Simulation summary

1. Sr4MgZn3 (P4/mmm): PET-OMAD-S (machine-learned potential) unit-cell volume 236.2 Å³, number of atoms in the cell 8
2. SrCaMgPSb (Cmc21): PET-MAD-S 1.6 (machine-learned potential) unit-cell volume 569.9 Å³, number of atoms in the cell 20, volume per atom 28.49 Å³
3. CuCoTe6 (R-3): r2SCAN unit-cell volume (hexagonal axes, 24 atoms) 594.0 Å³
4. LiAlS2 (R-3m): r²SCANh unit-cell volume (hexagonal axes, Z = 3) 189.7 Å³
5. RaRuPdSb2 (P4/nmm): r2SCAN unit-cell volume (Z = 2) 262.8 Å³
6. ZrWS4 (P-6m2): GFN1-xTB (tight binding) (remark: doubtful: it relaxed to a cell whose proportions differ from the given one's by over 8%) unit-cell volume (6 atoms) 114.2 Å³
7. AuGaSSe (P6_3mc): LDA unit-cell volume (8 atoms) 169.6 Å³
8. CuHg(SeO3)2 (P21/c): r²SCAN+rVV10 unit-cell volume 572.8 Å³, number of formula units Z 4, volume per atom 14.32 Å³
9. InAl3Sb3As (P3m1): BEEF-vdW unit-cell volume 242.7 Å³, number of atoms in the cell 8
10. Fe2O3 (P-3m1): HSE06 unit-cell volume 429.2 Å³, number of atoms in the cell 40
11. Fe5Pb (P-3m1): PET-OMat-S (machine-learned potential) unit-cell volume 82.19 Å³, number of formula units Z 1
12. BaAl2ZrO6 (R32): rigid-ion Morse (force field) unit-cell volume (hexagonal axes) 327.8 Å³, number of atoms in the cell 30
13. MgHf3N (Pm-3m): PET-OMAD-S (machine-learned potential) unit-cell volume (5 atoms) 86.59 Å³, volume per atom 17.32 Å³
14. Cu24NbP7Se16S16 (Cm): r²SCANh unit-cell volume (128 atoms) 2420 Å³
15. SrZnAsF (P4/nmm): PBEsol unit-cell volume (Z = 2) 148.9 Å³
16. LuBeAlO4 (Pnma): PBEsol unit-cell volume (Z = 4) 282.5 Å³, volume per atom 10.09 Å³